Calculated properties

formula & space group & functional & result \\
\hline
ordered Sn$_{1.5}$Si$_{3.5}$C & Cm & r2SCAN & unit cell volume (24 atoms) 438.3 Å³; volume per atom 18.26 Å³ \\
AlBMo MAB phase & - & PBEsol & volume of the conventional unit cell 137.8 Å³; number of atoms in the cell 12 \\
ordered Sn$_{1.5}$Si$_{1.5}$Pb & Amm2 & PBEsol & unit-cell volume (16 atoms) 480.9 Å³ \\
Al$_{2}$Ca$_{3}$O$_{8}$Ti & P2$_{1}$ & r2SCAN & unit cell volume 315.6 Å³; number of atoms in the cell 28 \\
Pd$_{2}$Pt$_{7}$ & P-62m & PBEsol & unit cell volume 135.6 Å³; number of atoms in the cell 9 \\
AsInSZn & R3m & PET-OMAD-S (machine-learned potential) & unit cell volume (hexagonal axes) 287.6 Å³; number of atoms in the cell 12; volume per atom 23.97 Å³ \\
Mo$_{3}$Nb$_{4}$W$_{4}$ & C2/m & r2SCAN & unit cell volume (22 atoms) 362.1 Å³ \\
PtV & Pm-3m & HSE06 & volume of the unit cell 30.81 Å³; number of formula units Z 1 \\
Cl$_{4}$CsIRb$_{4}$ & Imm2 & HSE06 & unit cell volume 825.7 Å³; number of formula units Z 2 \\
Sn & P6$_{3}$/mmc & PET-MAD-S 1.6 (machine-learned potential) & unit-cell volume 284.6 Å³; number of atoms in the cell 8 \\
As$_{2}$Ga$_{4}$PSb & P-42m & r2SCAN & unit cell volume 188.2 Å³; number of formula units Z 1 \\
Co$_{6}$HfZn$_{5}$ & Cmmm & r2SCAN & conventional cell volume (24 atoms) 301.2 Å³ \\
Cd3Be3S2Se4 & P3m1 & HSE06 & cell volume (12 atoms) 259.4 Å³ \\
Cs2AgBiCl6 double perovskite & Fm-3m & r²SCAN+D3(BJ)-ATM & volume of the conventional unit cell (40 atoms) 1246 Å³; volume per atom 31.16 Å³ \\
Ba$_{2}$BrCuO$_{2}$ & R-3m & r²SCAN+rVV10 & conventional cell volume (hexagonal axes) 462.1 Å³; number of atoms in the cell 18 \\
Sn4Te5Se3 & P3m1 & BEEF-vdW & cell volume 365.3 Å³; number of formula units Z 1 \\
ordered Ta$_{0.5}$Nb$_{0.5}$N & P3m1 & PBEsol & unit cell volume (4 atoms) 51.33 Å³ \\
CuS$_{2}$Sc & P3m1 & PBEsol & volume of the unit cell (4 atoms) 70.02 Å³ \\
AlBePTe & R3m & r2SCAN & unit cell volume (hexagonal axes) 258.8 Å³; number of atoms in the cell 12 \\
In$_{2}$IrSr$_{2}$ & C2/m & r2SCAN & unit-cell volume (20 atoms) 579.0 Å³ \\
BaGe$_{2}$Ir$_{2}$ & I4/mmm & r²SCAN+rVV10 & cell volume V 209.1 Å³; number of atoms in the cell 10 \\
Cd$_{2}$HgSSe$_{2}$ & Cm & PBEsol & unit cell volume (24 atoms) 652.2 Å³ \\
OsSb2 & Pnnm & PBE & cell volume 132.4 Å³; number of atoms in the cell 6 \\
GaZr$_{2}$ & I4/mcm & PET-OMATPES (a learned potential that was trained on r²SCAN), at its own relaxed structure and not DFT's & conventional cell volume (Z = 4) 244.0 Å³ \\
Pd$_{8}$Pt$_{4}$ScZr$_{3}$ & I4/mmm & r2SCAN & volume of the unit cell 510.9 Å³; number of formula units Z 2 \\
MAX-phase CGaNb$_{2}$ & - & PBE & volume of the conventional unit cell 117.8 Å³; number of atoms in the cell 8 \\
Ge$_{3}$Ni$_{8}$Si & Imm2 & PBEsol & unit cell volume 269.6 Å³; number of formula units Z 2 \\
GeZr & Fm-3m & PBEsol & cell volume V 158.6 Å³; number of formula units Z 4 \\
B$_{2}$CRh$_{2}$Sm & I4/mmm & r2SCAN & volume of the unit cell 149.6 Å³; number of atoms in the cell 12 \\
AgI$_{6}$LiPd & C2 & r²SCAN+rVV10 & unit cell volume 573.1 Å³; number of atoms in the cell 18; volume per atom 31.84 Å³ \\
AlCuSe$_{2}$ & P4$_{2}$/m & r2SCAN & volume of the conventional unit cell (Z = 2) 210.5 Å³ \\
InS & I4/mmm & r2SCAN & volume of the conventional unit cell (Z = 4) 178.9 Å³ \\